Simulation summary

compound  system  functional  remark  result
gamma-GeSe  holes  r2SCAN + SOC  The undoped crystal's own electrons and holes change the coefficient by 10 μV/K or more up to 10¹⁹ per cm³ at 300 K, up to 10²⁰ at 600 K and up to 10²⁰ at 900 K, and the second set's often at heavier doping and lower temperature too. Those values, of which some even have their sign reversed, hang on the gap, and on giving electrons and holes the same relaxation time. r2SCAN usually makes a gap too narrow. HSE06 gives these bands a gap of 0.21 eV  maximum S²σ/τ at 300 K 4.1 ×10¹⁰ W/(m K² s); maximum S²σ/τ at 600 K 10 ×10¹⁰ W/(m K² s); maximum S²σ/τ at 900 K 17 ×10¹⁰ W/(m K² s)
Im-3m Mo(110)/I4/mmm Bi2O2Se(112) junction  -  r2SCAN+rVV10  -  shortest interatomic distance across the interface 1.99 Å